First-principles data

Cu₂(OH)₃Cl in P2₁/m, monoclinic; r²SCAN+U+rVV10; mean Bader charge (Cu) 1.25 e; mean Bader charge (O) -1.19 e; mean Bader charge (H) 0.60 e; mean Bader charge (Cl) -0.73 e
C₁₅H₁₀O₂ in P1̄, triclinic; r²SCAN+rVV10; mean Bader charge (C) 0.11 e; mean Bader charge (H) 0.06 e; mean Bader charge (O) -1.18 e
TiMn₆Sn₆ in P6/mmm, hexagonal; DFT (r2SCAN); mean Bader charge (Ti) 1.20 e; mean Bader charge (Mn) 0.28 e; mean Bader charge (Sn) -0.48 e
CsSrCdBr5 in C2/c; r²SCAN+rVV10; mean Bader charge (Cs) 0.86 e; mean Bader charge (Sr) 1.59 e; mean Bader charge (Cd) 1.04 e; mean Bader charge (Br) -0.70 e
BaP₂ in P2₁/c, monoclinic; r²SCAN+rVV10; mean Bader charge (Ba) 1.37 e; mean Bader charge (P) -0.69 e
VRuIrAl in F-43m; DFT (r2SCAN); mean Bader charge (V) 1.27 e; mean Bader charge (Ru) -1.18 e; mean Bader charge (Ir) -2.22 e; mean Bader charge (Al) 2.13 e
LaAg₂Zn in Fm3̄m, cubic; DFT (r2SCAN); mean Bader charge (La) 1.46 e; mean Bader charge (Ag) -0.67 e; mean Bader charge (Zn) -0.11 e
La3Ir4Zn7 in C2/m; DFT (r2SCAN); mean Bader charge (La) 1.50 e; mean Bader charge (Ir) -1.39 e; mean Bader charge (Zn) 0.16 e
Y₈RhZn₂ in C2/m, monoclinic; DFT (r2SCAN); mean Bader charge (Y) 1.05 e; mean Bader charge (Rh) -3.40 e; mean Bader charge (Zn) -2.50 e
BAM (MgAlB₁₄); DFT (r2SCAN); mean Bader charge (Mg) 1.69 e; mean Bader charge (Al) 2.40 e; mean Bader charge (B) -0.29 e
Cu₃B₂P₂O₉(HPO₄)(OH)₂ in Cc, monoclinic; r²SCAN+U; mean Bader charge (Cu) 1.36 e; mean Bader charge (H) 0.65 e; mean Bader charge (B) 2.46 e; mean Bader charge (P) 3.90 e; mean Bader charge (O) -1.51 e
C19H15BiO4S in P-1; r²SCAN+rVV10; mean Bader charge (H) 0.06 e; mean Bader charge (C) 0.01 e; mean Bader charge (Bi) 1.55 e; mean Bader charge (O) -1.29 e; mean Bader charge (S) 2.54 e